[DFT-r2SCAN] lead tin oxide Pb3SnO6 [R-3, #148], -1% uniaxial strain along [11-20]: E(ε) − E(0) = 0.581 meV per atom, uniaxial stress (tension positive) = -1.282 GPa